Calculated properties

Within r2SCAN+rVV10, the NbRu(101)/Mg3P2(110) interface is found to have a shortest distance across of 2.37 Å and an interface dipole of 1.04 eV.
the NbP(001)/AgGaSe2(110) interface was studied in r2SCAN+rVV10, where its shortest distance across equals 2.58 Å.
Within r2SCAN+rVV10, I4/mmm In(101) on Pnma SrCaSn(001) is found to have a shortest distance across of 2.87 Å and an interface dipole of 1.37 eV.
Within r2SCAN+rVV10, the Ta2C(0001)/La2SiO5(010) interface is found to have a shortest distance across of 2.09 Å and an interface dipole of 2.39 eV.
the Mo5Si3(110)/SiC2N4(110) interface, fit 2 was studied in r2SCAN+rVV10, where its shortest distance across equals 1.98 Å.
Within r2SCAN+rVV10, the Bi3Se4(0001)/CaF2(111) interface is found to have a shortest distance across of 3.10 Å and an interface dipole of 0.00117 eV.
the cubic NbN(100)/Te(10-10) interface was studied in r2SCAN+rVV10, where its shortest distance across equals 2.87 Å and its interface dipole equals -1.72 eV.
Within r2SCAN+rVV10, the Sb(0001)/GaP(110) interface is found to have a shortest distance across of 2.85 Å and an interface dipole of -0.355 eV.
the Pt(111)/Mg2V2O7(001) interface was studied in r2SCAN+rVV10, where its shortest distance across equals 2.12 Å and its interface dipole equals 1.15 eV.
Pbcn CaNb2O6(010) on I-42d SiO2(110) was studied in r2SCAN+rVV10, where its shortest distance across equals 1.64 Å.
Within r2SCAN+rVV10, Pm-3m Sc3InN(110) on Ibam SiSe2(010) is found to have a shortest distance across of 2.57 Å and an interface dipole of -1.43 eV.
the Ag(110)/Mg2GeO4(110) interface, fit 2 was studied in r2SCAN+rVV10, where its shortest distance across equals 2.20 Å and its interface dipole equals -1.65 eV.
Within r2SCAN+rVV10, the YRh2(111)/WS2(0001) interface is found to have a shortest distance across of 2.34 Å and an interface dipole of -1.09 eV.
Within r2SCAN+rVV10, the ScAl3(111)/TeO2(101) interface is found to have a shortest distance across of 1.78 Å and an interface dipole of 0.97 eV.
Within r2SCAN+rVV10, the TaAs(001)/ZrC(100) interface is found to have a shortest distance across of 2.12 Å.
the Ta2N(10-10)/ZrSe3(001) interface was studied in r2SCAN+rVV10, where its shortest distance across equals 2.51 Å and its interface dipole equals -0.570 eV.